formula	symmetry	case	theory	remark	result
stillwellite-type BaBPO5	-	point defect B(i)	r2SCAN with HSE06 band edges	-	ZPL position for electron capture by a center of charge +3 3.80 eV; structural relaxation energy after a defect of charge +3 captures an electron 2.94 eV; average phonon energy ⟨ħω⟩ for electron trapping at a defect of charge +3 27 meV; lower limit on the Huang–Rhys factor for electron capture by a center of charge +3 110.6; classical nonradiative multiphonon (NMP) barrier for electron capture in charge state +3 0.06 eV
fergusonite HoTaO4	#15	point defect Ti(Ta)	r2SCAN with HSE06 band edges	-	ZPL position for electron capture by a center of charge 0 4.61 eV; structural relaxation energy after a defect of charge 0 captures an electron 1.23 eV; average phonon energy ⟨ħω⟩ for electron trapping at a defect of charge 0 53 meV; lower limit on the Huang–Rhys factor for electron capture by a center of charge 0 23.3; classical nonradiative multiphonon (NMP) barrier for electron capture in charge state 0 2.31 eV; luminescence band maximum for radiative capture of an electron by the defect with charge 0 3.38 eV
Ca2BiF	#14	point defect Bi(F)	r2SCAN+rVV10 with HSE06 band edges	-	ZPL energy for hole capture by the -1 charge state 1.21 eV; Franck–Condon relaxation energy on hole trapping by the -1 charge state 0.46 eV; avg. phonon energy (h⁺ capture at q = -1) 23 meV; S (Huang–Rhys, lower bound) for h⁺ capture at q = -1 20.1; classical activation barrier to radiationless hole capture at a centre of charge -1 0.31 eV; Eem (radiative h⁺ capture, initial charge -1) 0.75 eV
KNaTe	#62	point defect Vac(K)	r2SCAN+rVV10 with HSE06 band edges	further charges may be stable	ZPL position for electron capture by a center of charge 0 2.22 eV; structural relaxation energy after a defect of charge 0 captures an electron 0.47 eV; average phonon energy ⟨ħω⟩ for electron trapping at a defect of charge 0 16 meV; lower limit on the Huang–Rhys factor for electron capture by a center of charge 0 29.0; classical nonradiative multiphonon (NMP) barrier for electron capture in charge state 0 1.62 eV; luminescence band maximum for radiative capture of an electron by the defect with charge 0 1.75 eV
tetragonal zircon BiVO4	#141	point defect Cl(O)	r2SCAN with HSE06 band edges	further charges may be stable	ZPL energy for hole capture by the 0 charge state 2.66 eV; Franck–Condon relaxation energy on hole trapping by the 0 charge state 0.90 eV; avg. phonon energy (h⁺ capture at q = 0) 70 meV; S (Huang–Rhys, lower bound) for h⁺ capture at q = 0 12.9; classical activation barrier to radiationless hole capture at a centre of charge 0 0.85 eV; Eem (radiative h⁺ capture, initial charge 0) 1.75 eV
NaErS2	R-3m	Fe on Er's site	r2SCAN with HSE06 band edges	-	ZPL energy for hole capture by the -1 charge state 1.76 eV; Franck–Condon relaxation energy on hole trapping by the -1 charge state 0.45 eV; avg. phonon energy (h⁺ capture at q = -1) 29 meV; S (Huang–Rhys, lower bound) for h⁺ capture at q = -1 15.8; classical activation barrier to radiationless hole capture at a centre of charge -1 0.94 eV; Eem (radiative h⁺ capture, initial charge -1) 1.31 eV
PrHo3S6	#11	point defect Zr(Pr)	r2SCAN with HSE06 band edges	further charges may be stable	ZPL energy for hole capture by the 0 charge state 1.48 eV; Franck–Condon relaxation energy on hole trapping by the 0 charge state 0.30 eV; avg. phonon energy (h⁺ capture at q = 0) 29 meV; S (Huang–Rhys, lower bound) for h⁺ capture at q = 0 10.6; classical activation barrier to radiationless hole capture at a centre of charge 0 1.13 eV; Eem (radiative h⁺ capture, initial charge 0) 1.17 eV
zircon-type HfSiO4	-	point defect Ti(Si)	DD-RSH-CAM	further charges may be stable	ZPL energy for hole capture by the -1 charge state 6.11 eV; Franck–Condon relaxation energy on hole trapping by the -1 charge state 1.33 eV; avg. phonon energy (h⁺ capture at q = -1) 93 meV; S (Huang–Rhys, lower bound) for h⁺ capture at q = -1 14.2; classical activation barrier to radiationless hole capture at a centre of charge -1 4.32 eV; Eem (radiative h⁺ capture, initial charge -1) 4.79 eV
cubic HfW2O8	-	point defect H(i)	r2SCAN with HSE06 band edges	-	ZPL energy for hole capture by the 0 charge state 4.10 eV; Franck–Condon relaxation energy on hole trapping by the 0 charge state 0.81 eV; avg. phonon energy (h⁺ capture at q = 0) 101 meV; S (Huang–Rhys, lower bound) for h⁺ capture at q = 0 8.0; classical activation barrier to radiationless hole capture at a centre of charge 0 3.33 eV; Eem (radiative h⁺ capture, initial charge 0) 3.29 eV
lithium niobite (LiNbO2)	-	point defect H(i)	r2SCAN with HSE06 band edges	-	ZPL energy for hole capture by the 0 charge state 1.50 eV; Franck–Condon relaxation energy on hole trapping by the 0 charge state 0.39 eV; avg. phonon energy (h⁺ capture at q = 0) 72 meV; S (Huang–Rhys, lower bound) for h⁺ capture at q = 0 5.4; classical activation barrier to radiationless hole capture at a centre of charge 0 0.80 eV; Eem (radiative h⁺ capture, initial charge 0) 1.12 eV
double perovskite Sr2MgMoO6	#87	point defect Vac(Sr)	r2SCAN with HSE06 band edges	further charges may be stable	ZPL position for electron capture by a center of charge -1 2.48 eV; structural relaxation energy after a defect of charge -1 captures an electron 1.05 eV; average phonon energy ⟨ħω⟩ for electron trapping at a defect of charge -1 50 meV; lower limit on the Huang–Rhys factor for electron capture by a center of charge -1 21.1; classical nonradiative multiphonon (NMP) barrier for electron capture in charge state -1 0.49 eV; luminescence band maximum for radiative capture of an electron by the defect with charge -1 1.43 eV
InGaS3	#36	point defect Vac(S), site 4a at 0 0.06 0.71	r2SCAN+rVV10 with HSE06 band edges	further charges may be stable	ZPL position for electron capture by a center of charge +1 1.53 eV; structural relaxation energy after a defect of charge +1 captures an electron 1.05 eV; average phonon energy ⟨ħω⟩ for electron trapping at a defect of charge +1 15 meV; lower limit on the Huang–Rhys factor for electron capture by a center of charge +1 68.2; classical nonradiative multiphonon (NMP) barrier for electron capture in charge state +1 0.06 eV